First-principles data

- Fe₄Pt₅Au (space group P4/mmm): r²SCAN volume magnetization μ0M 1.18 T, spin polarization at the Fermi level -54 %
- Fe₃Co₅ (space group Im3̄m): r²SCAN volume magnetization μ0M 2.35 T, spin polarization at the Fermi level -55 %
- OsOF₅ (space group Pnma): r²SCAN+rVV10 volume magnetization μ0M 0.13 T
- BaLaNi₁₀ (space group Pmmm): r²SCAN volume magnetization μ0M 0.28 T, spin polarization at the Fermi level -64 %
- Ti₂NiAl (space group P4/mmm): r²SCAN volume magnetization μ0M 0.031 T, spin polarization at the Fermi level 1 %
- MnPt₄Cu₄ (space group I4/mmm): r²SCAN volume magnetization μ0M 0.44 T, spin polarization at the Fermi level -5 %
- V₃Cr₄Mn (space group P4/mmm): r²SCAN volume magnetization μ0M 0.15 T, spin polarization at the Fermi level -71 %
- Ni₃Ir₂Cu (space group Fddd): r²SCAN volume magnetization μ0M 0.42 T, spin polarization at the Fermi level -24 %
- Hf₂ZrPd₃ (space group P4/mmm): r²SCAN volume magnetization μ0M 0.052 T, spin polarization at the Fermi level 0.0 %
- K₂NaGeF₈ (space group P1̄): r²SCAN volume magnetization μ0M 0.068 T
- Na₂NpO₂Cl₄ (space group C2/m): r²SCAN volume magnetization μ0M 0.056 T
- V₅Fe (space group Cmmm): r²SCAN volume magnetization μ0M 0.003 T, spin polarization at the Fermi level 13 %
- Li₄InTcO₆ (space group C2): r²SCAN volume magnetization μ0M 0.20 T
- CsPuIrO6 (space group C2/m): r²SCAN volume magnetization μ0M 0.065 T, spin polarization at the Fermi level 46 %
- Sr₁₀Pd (space group C2/m): r²SCAN volume magnetization μ0M 0.008 T, spin polarization at the Fermi level -11 %
- Rb₂LiNp₃S₈ (space group P1): r²SCAN+rVV10 volume magnetization μ0M 0.22 T
- Cs₃Sr₄F₁₂ (space group Im3̄): r²SCAN volume magnetization μ0M 0.027 T, spin polarization at the Fermi level -99 %
- CoAl4B2O10 (space group P21/c): r²SCAN+U volume magnetization μ0M 0.25 T
- Ca₅La (space group Amm2): r²SCAN volume magnetization μ0M 0.039 T, spin polarization at the Fermi level 24 %
- Ag₆CoF₁₂ (space group R3̄): r²SCAN volume magnetization μ0M 0.13 T, spin polarization at the Fermi level -100 %
- KBiVCl6 (space group P-31c): r²SCAN+U+rVV10 volume magnetization μ0M 0.13 T
- K2Cu2NpS4 (space group C2/m): r²SCAN volume magnetization μ0M 0.17 T
- KLi₄Ag₃Cl₁₂ (space group Im3̄): r²SCAN volume magnetization μ0M 0.055 T, spin polarization at the Fermi level 100 %
- CoPt12Ga3 (space group P4/mmm): r²SCAN volume magnetization μ0M 0.18 T, spin polarization at the Fermi level 10 %
- CrPSe₃ (space group P1̄): r²SCAN+rVV10 volume magnetization μ0M 0.32 T
- K₂LiGdCl₆ (space group Fm3̄m): r²SCAN+rVV10 volume magnetization μ0M 0.30 T
- C₂H₆O₆P₂Pu (space group P2₁/c): r²SCAN+rVV10 volume magnetization μ0M 0.24 T
- K2PuBr6 (space group C2/m): r²SCAN+rVV10 volume magnetization μ0M 0.15 T
- Gd₂Ni₁₇ (space group P6₃/mmc): r²SCAN volume magnetization μ0M 0.25 T, spin polarization at the Fermi level 68 %; vs experiment: saturation moment per atom = 0.463 μB (corrected for about 2% nickel impurity)
- NbV₂Se₄S₂ (space group P3m1): r²SCAN+rVV10 volume magnetization μ0M 0.051 T, spin polarization at the Fermi level -70 %
- MnCu₄Ga (space group Cmmm): r²SCAN volume magnetization μ0M 0.60 T, spin polarization at the Fermi level 4 %
- MgRhPt6 (space group P4/mmm): r²SCAN volume magnetization μ0M 0.22 T, spin polarization at the Fermi level -16 %